## Pd5In3 deposited on GaN (000-1)
r²SCAN results
interface energy E_int: 1.75 J/m2

## Ru deposited on GaSb (100)
r²SCAN results
interface energy E_int: 1.21 J/m2

## W5Si3 deposited on Ge (110)
r²SCAN results
interface energy E_int: 1.41 J/m2

## Ti on AlGaAs2(001)
r²SCAN results
interface energy E_int: -0.68 J/m2

## LaTe deposited on Si (111)
r²SCAN results
interface energy E_int: 0.51 J/m2

## ZrC deposited on GaP (110)
r²SCAN results
interface energy E_int: 0.91 J/m2

## α-FeSi2 deposited on Si (100), with Au segregation
r²SCAN results
interface energy E_int: 1.10 J/m2

## MgGa2 deposited on Si (100)
r²SCAN results
interface energy E_int: 0.83 J/m2

## TaCr2 on InGaAs2(001)
r²SCAN results
interface energy E_int: 0.85 J/m2

## AuGa on 6H-SiC(000-1)
r²SCAN results
interface energy E_int: 1.55 J/m2

## Ti2Ga deposited on InAs (100)
r²SCAN results
interface energy E_int: 0.07 J/m2

## Nb3Au on 4H-SiC(000-1)
r²SCAN results
interface energy E_int: 1.55 J/m2